crystal, space group, method, result
Ca1 Sb2 Sr1 Zn1, "Cmc21, no. 36", r²SCAN+rVV10, shear modulus 27.8 GPa; Young's modulus 68.3 GPa; Poisson ratio 0.23; density 4.96 g/cm³; hydrostatic bulk modulus 40.3 GPa; universal anisotropy index 0.60
Ba1 Ca4 Sr4, "I4/mmm, no. 139", r²SCAN, shear modulus 7.2 GPa; Young's modulus 18.3 GPa; Poisson ratio 0.27; density 2.33 g/cm³; hydrostatic bulk modulus 13.4 GPa; universal anisotropy index 2.6
As2 Ba1 Pt1, "P2/m, no. 10", r²SCAN+rVV10, shear modulus 31.5 GPa; Young's modulus 81.4 GPa; Poisson ratio 0.29; density 8.01 g/cm³; hydrostatic bulk modulus 58.8 GPa; universal anisotropy index 4.0
Ag2 B1 In1 S4, "I-4, no. 82", r²SCAN+rVV10, shear modulus 12 GPa; Young's modulus 35 GPa
Ag1 Ge3 Ir4 La2, "P-4m2, no. 115", r²SCAN, shear modulus 46.4 GPa; Young's modulus 127 GPa; Poisson ratio 0.36; density 12 g/cm³; hydrostatic bulk modulus 155 GPa; universal anisotropy index 0.06
F4 La2 Te1, "R-3m, no. 166", r²SCAN, shear modulus 42.3 GPa; Young's modulus 110 GPa; Poisson ratio 0.30; density 6.31 g/cm³; hydrostatic bulk modulus 90.4 GPa; universal anisotropy index 0.63
Ag1 C1 Mn1 Y2, "P4/mmm, no. 123", r²SCAN, shear modulus 58.5 GPa; Young's modulus 145 GPa; Poisson ratio 0.24; density 6.04 g/cm³; hydrostatic bulk modulus 92.3 GPa; universal anisotropy index 0.44
Ge1 La2 S1, "I41/amd, no. 141", r²SCAN, shear modulus 41 GPa; Young's modulus 101 GPa
Ba2 Cr1 Cu2 F12, "P-1, no. 2", r²SCAN+U, shear modulus 29.3 GPa; Young's modulus 76.7 GPa; Poisson ratio 0.31; density 5.06 g/cm³; hydrostatic bulk modulus 66.1 GPa; universal anisotropy index 0.46
Ba1 O4 Rh1 Sr1, "I4mm, no. 107", r²SCAN, shear modulus 57.7 GPa; Young's modulus 150 GPa; Poisson ratio 0.30; density 6.43 g/cm³; hydrostatic bulk modulus 127 GPa; universal anisotropy index 0.29
LaAu2Zn3, P6/mmm, r²SCAN, shear modulus 37.3 GPa; Young's modulus 99.4 GPa; Poisson ratio 0.33; density 10.5 g/cm³; hydrostatic bulk modulus 99.3 GPa; universal anisotropy index 0.02
Fe1 Na1 Se2, "Fddd, no. 70", r²SCAN, shear modulus 10 GPa; Young's modulus 25 GPa